rev-vdW-DF2 run on BiSeI (bismuth selenoiodide) (P6_3mc) finished: unit cell volume = 207.9 Å³, number of formula units Z = 2, volume per atom = 34.65 Å³
DFT (r2SCAN) run on Cu2CdSiTeSe3 (Cm) finished: unit cell volume = 379.7 Å³, number of formula units Z = 2
r2SCAN+D3(BJ) run on Hf4ZrS9Se (P3m1) finished: unit cell volume = 338.5 Å³, number of atoms in the cell = 15
DFT (r2SCAN) run on Zn6SeTe5 (R3) finished: unit cell volume (hexagonal axes, 36 atoms) = 992.0 Å³
MACE-MPA-0 (machine-learned potential) run on VFeGa (I4mm) finished: unit cell volume = 76.03 Å³, number of atoms in the cell = 6
SevenNet-0 (machine-learned potential) run on Sr2ZrO2Se2 (I4/mmm) finished: unit cell volume = 292.7 Å³, number of atoms in the cell = 14
DFT (r2SCAN) run on ZrB (zirconium monoboride) (Pnma) finished: unit cell volume (Z = 4) = 108.7 Å³
SevenNet-l3i5 (machine-learned potential) run on Ca2AuCu (Fm-3m) finished: unit cell volume (16 atoms) = 375.4 Å³, volume per atom = 23.46 Å³
EAM (force field) run on WMo2 (Cmcm) finished: unit cell volume = 189.5 Å³, number of formula units Z = 4, volume per atom = 15.79 Å³
DFT (PBEsol) run on Co3Pt2Pd2Ni (P-4m2) finished: unit cell volume (Z = 1) = 102.1 Å³
PW91 run on MoAg (R-3m) finished: unit cell volume (hexagonal axes) = 99.54 Å³, number of atoms in the cell = 6, volume per atom = 16.59 Å³
PET-MAD-S 1.6 (machine-learned potential) run on Zn2NF (zinc nitride fluoride) (Fddd) finished: unit cell volume = 352.6 Å³, number of formula units Z = 8
DFT (PBEsol) run on PtSn (Pm-3m) finished: unit cell volume (2 atoms) = 36.79 Å³
PBE+U run on BaCr7O12 (Im-3) finished: unit cell volume = 430.0 Å³, number of atoms in the cell = 40
Stillinger-Weber (force field) run on CdHgZn2Se4 (Pm) finished: unit cell volume = 201.4 Å³, number of atoms in the cell = 8
DFT (r2SCAN) run on La3BeAlS7 (P63) finished: unit cell volume (Z = 2) = 556.3 Å³
r2SCANh run on BiRhTi4Sn14O40 (P-1) finished: unit cell volume (60 atoms) = 700.8 Å³
DFT (r2SCAN) run on Bi2O3 (bismuth oxide) (I-43d) finished: unit cell volume (40 atoms) = 874.8 Å³, volume per atom = 21.87 Å³
DFT (PBEsol) run on AlP3 (R-3m) finished: unit cell volume (hexagonal axes, 24 atoms) = 396.6 Å³, volume per atom = 16.53 Å³
rev-vdW-DF2 run on La2GeSi (Pmc21) finished: unit cell volume = 207.5 Å³, number of atoms in the cell = 8, volume per atom = 25.93 Å³
DFT (PBEsol) run on GaBP2 (P-4m2) finished: unit cell volume (4 atoms) = 61.87 Å³, volume per atom = 15.47 Å³
PET-OMat-S (machine-learned potential) run on Ta12NiRh3 (Fm-3) finished: unit cell volume = 1090 Å³, number of formula units Z = 4, volume per atom = 17.02 Å³
PET-MAD-S 1.6 (machine-learned potential) run on TiNbGe2Si2 (F222) finished: unit cell volume = 362.8 Å³, number of formula units Z = 4
PBE+U run on Zn4OSe3 (R3m) finished: unit cell volume (hexagonal axes) = 484.6 Å³, number of atoms in the cell = 24